* copper dialuminide/AlGaN2 (10-10) contact: r²SCAN with HSE06 band edges (remark: this method failed its lab check) φ_Bn 1.95 eV, φ_Bp 2.23 eV
* ScAg4/H-terminated diamond (001) contact: r²SCAN with HSE06 band edges (remark: this method failed its lab check) φ_Bn 4.58 eV, φ_Bp 0.72 eV
* lanthanum gallate (120) (orthorhombic perovskite type) covered by copper (111): r²SCAN+rVV10 with HSE06 band edges φ_Bn 2.49 eV
* Co(0001) on LiAlO2(100) (γ-LiAlO2 structure): r²SCAN+rVV10 with HSE06 band edges φ_Bn 2.83 eV
* titanium nitride/zinc sulfide (110) contact: r²SCAN with HSE06 band edges (remark: this method failed a lab check: a barrier's change between two contacts on one III–V crystal; this method failed a lab check: a barrier's change between two nitrides or other such compounds on Si or Ge) φ_Bn 1.24 eV, φ_Bp 2.11 eV
* La0.7Lu0.3O1.5/4H-SiC interface: r²SCAN with hybrid band edges (remark: a learned potential made the glass; this method failed a lab check: barrier for electrons) ΔE_c (La0.7Lu0.3O1.5 relative to 4H-SiC) 0.338 eV
* amorphous GaYO3 on 3C-SiC: r²SCAN with hybrid band edges (remark: a learned potential made the glass; this method failed its lab check) ΔE_c (GaYO3 relative to 3C-SiC) 1.646 eV, ΔE_v (3C-SiC relative to GaYO3) 1.557 eV
* orthorhombic dicobalt silicide (001) contact on trigonal tellurium (10-10): r²SCAN+rVV10 with HSE06 band edges (remark: this method failed a lab check: a barrier's change between two metals on one substrate) φ_Bn 0.33 eV, φ_Bp 0.08 eV
* anti-ThCr2Si2-type La2BiO2 (101) contact on antiperovskite potassium auride oxide (110): r²SCAN+rVV10 with HSE06 band edges (remark: this method failed a lab check: a barrier's change between two metals on one substrate) φ_Bn -0.0171 eV, φ_Bp 1.42 eV
* rhombohedral nickel subsulfide (10-11) contact on fluorite calcium fluoride (111), coincidence cell 2: r²SCAN+rVV10 with HSE06 band edges (remark: this method failed a lab check: a barrier's change between two metals on one substrate) φ_Bn 4.02 eV, φ_Bp 5.48 eV
* Pm-3m NbRh3(111) on R-3c Al2O3(0001): r²SCAN+rVV10 with HSE06 band edges (remark: this method failed a lab check: a barrier's change between two metals on one substrate) φ_Bn 4.06 eV, φ_Bp 4.14 eV
* Mg2La/aluminum nitride (10-10) contact: r²SCAN with HSE06 band edges (remark: this method failed its lab check) φ_Bn 2.17 eV, φ_Bp 3.43 eV
* Mo3Os/silicon (111) contact: r²SCAN with HSE06 band edges (remark: this method failed its lab check) φ_Bn 0.48 eV, φ_Bp 0.64 eV
* LaRh3/diamond (111) contact: r²SCAN with HSE06 band edges (remark: this method failed its lab check) φ_Bn 4.02 eV, φ_Bp 1.28 eV
* Ti5Si3(10-11)/Si(001) junction with Sc replacing Ti at the interface, at a coverage of 1.69 × 10¹⁴ atoms cm⁻²: r²SCAN (remark: an idealized interface; this method failed its lab check) electron Schottky barrier height 0.07 eV, hole barrier height 0.71 eV
* bcc tantalum (110) contact on trigonal silicon nitride (10-10): r²SCAN+rVV10 with HSE06 band edges (remark: this method failed a lab check: a barrier's change between two metals on one substrate) φ_Bn 3.50 eV, φ_Bp 2.65 eV